DFT results

* Cr2SnSe5 [C2/m]: r2SCAN+rVV10 maximum local magnetic moment 2.85 μ_B, saturation magnetisation μ_0M_s 0.00 T, unsigned degree of spin polarisation at E_F 28 %, lowest energy among non-FM spin configurations, referenced to FM -32 meV per magnetic atom